Within r2SCAN+U, orthorhombic TlMnCl3 (thallium manganese trichloride) in #62 is found to have a sizes of spin moments (with spin-orbit coupling, Mn) of 4.47 μB.

Within DFT (r2SCAN), rhombohedral Au12Pd5Ba2 in #166 is found to have a states at Fermi level with spin-orbit coupling of 0.29 per eV per atom.